Simulation summary

When tetragonal La2RuIrB2N2 [P-4m2, No. 115] is calculated with r2SCAN meta-GGA, the volume is 14.1 A^3/atom.
We ran BEEF-vdW on orthorhombic Ca2MnO3 [Immm, No. 71] and found that its volume is 13.3 A^3/atom.
We ran SG4 on SnCd4Se5 [I-4] and found that its volume is 29.9 A^3/atom.
When LaCoGeN [P4/nmm] is calculated with MACE-MPA-0 (machine-learned potential), the volume is 15.9 A^3/atom.
When rhombohedral CoPtSi4 [R-3m, No. 166] is calculated with r2SCAN meta-GGA, the volume is 14.1 A^3/atom.
We ran r2SCAN meta-GGA on Ca3Ni8Ga [R3m] and found that its volume is 14.2 A^3/atom.
We ran r2SCAN+rVV10 on monoclinic ZrSe2S [P21/m, No. 11] and found that its volume is 23.5 A^3/atom.
We ran r2SCAN meta-GGA on Hf2FeCoAl8 [I4/mmm] and found that its volume is 15.1 A^3/atom.
We ran SevenNet-0 (machine-learned potential) on RbLi2Bi [Pmmn] and found that its volume is 30.9 A^3/atom.
We ran HSE06 hybrid DFT on monoclinic La6Sb3Se2S [C2/m, No. 12] (+1.5% uniaxial strain along [010]) and found that its volume is 31.6 A^3/atom.
When rhombohedral BaPb2Bi2 [R-3m, No. 166] is calculated with r2SCAN meta-GGA, the volume is 38.9 A^3/atom.
When RbMnHfS3 [Cmcm] is calculated with r2SCAN meta-GGA, the volume is 23.2 A^3/atom.
When monoclinic CaLa3Ru [Cm, No. 8] is calculated with r2SCAN meta-GGA, the volume is 36.4 A^3/atom.
When fresnoite-type Rb2V3O8 is calculated with r2SCAN+U, the volume is 17.1 A^3/atom.
When orthorhombic Mn2V3O8 [Pca21, No. 29] is calculated with r2SCAN+U+rVV10, the volume is 11.0 A^3/atom.
We ran r2SCAN meta-GGA on monoclinic Li3Cr2US6 [C2/m, No. 12] and found that its volume is 17.7 A^3/atom.